Computed values

Hg3SeS2 [Cc] / r2SCAN+rVV10 / pressure dependence ∂νi/∂P of the highest-frequency vibration 7.9 cm-1/GPa / γi of the highest-frequency mode 1.67 / minimum phonon Gruneisen parameter with a low-frequency cutoff of 50 cm-1 1.1 / bulk modulus B 59 GPa
Hf2Zn [I4/mmm] / r²SCAN / pressure dependence ∂νi/∂P of the highest-frequency vibration 2.6 cm-1/GPa / γi of the highest-frequency mode 1.90 / minimum phonon Gruneisen parameter with a low-frequency cutoff of 50 cm-1 0.9 / bulk modulus B 118 GPa
Er4Rh7Sb6 [Im-3m] / r²SCAN / pressure dependence ∂νi/∂P of the highest-frequency vibration 2.9 cm-1/GPa / γi of the highest-frequency mode 1.83 / minimum phonon Gruneisen parameter with a low-frequency cutoff of 50 cm-1 1.3 / bulk modulus B 136 GPa
barium gallate [Ama2] / r²SCAN / pressure dependence ∂νi/∂P of the highest-frequency vibration 6.0 cm-1/GPa / γi of the highest-frequency mode 0.60 / minimum phonon Gruneisen parameter with a low-frequency cutoff of 50 cm-1 -0.25 / bulk modulus B 81 GPa
PbSe3 [P21/m] / r2SCAN+rVV10 / pressure dependence ∂νi/∂P of the highest-frequency vibration -3.9 cm-1/GPa / γi of the highest-frequency mode -0.20 / minimum phonon Gruneisen parameter with a low-frequency cutoff of 50 cm-1 -0.3 / bulk modulus B 18 GPa
Co(VO)2(PO4)2·4H2O [P-1] / r2SCAN+U / pressure dependence ∂νi/∂P of the highest-frequency vibration -7.2 cm-1/GPa / γi of the highest-frequency mode -0.16 / minimum phonon Gruneisen parameter with a low-frequency cutoff of 50 cm-1 -2.5 / bulk modulus B 79 GPa
CrO(PO4) [Pnma] / r2SCAN+U / pressure dependence ∂νi/∂P of the highest-frequency vibration 1.9 cm-1/GPa / γi of the highest-frequency mode 0.05 / bulk modulus B 31 GPa
Ag3RuF8 [C222] / r²SCAN / pressure dependence ∂νi/∂P of the highest-frequency vibration 8.5 cm-1/GPa / γi of the highest-frequency mode 0.21 / bulk modulus B 15 GPa